Rh2NiGe (P4/mmm) / DFT (r2SCAN) / DOS within ~0.2 eV of E_F 0.960 states/eV per atom / Fermi velocity averaged over the Fermi surface 2.937 10⁵ m/s